Simulation summary

* ZnO–Mg₀.₁₂₅Cd₀.₀₆₂₅Zn₀.₈₁₂₅O heterointerface (substrate: ZnO(0001)): HSE06 with spin–orbit coupling conduction band discontinuity ΔEc (positive if higher in Mg₀.₁₂₅Cd₀.₀₆₂₅Zn₀.₈₁₂₅O) -0.000371 eV, calculated energy gap of ZnO 2.47 eV, calculated energy gap of Mg₀.₁₂₅Cd₀.₀₆₂₅Zn₀.₈₁₂₅O 2.53 eV
* GaAs₁₋ₓPₓ (x = 0.75)–GaAs₁₋ₓSbₓ (x = 0.0625) heterointerface (substrate: GaAs₀.₃₇₅P₀.₆₂₅(001)): HSE06 with spin–orbit coupling conduction band discontinuity ΔEc (positive if higher in GaAs₀.₉₃₇₅Sb₀.₀₆₂₅) -0.190 eV, valence band discontinuity ΔEv (positive if higher in GaAs₀.₂₅P₀.₇₅) -0.584 eV, calculated energy gap of GaAs₀.₂₅P₀.₇₅ 2.023 eV, calculated energy gap of GaAs₀.₉₃₇₅Sb₀.₀₆₂₅ 1.249 eV